DFT results

Cu4 Ge2 Hf3(11-21) surface (space group #189); learned potential, on a structure that it relaxed and DFT didn't; MLIP adsorption energy of CO at the MLIP-relaxed geometry, without DFT relaxation: -1.82 eV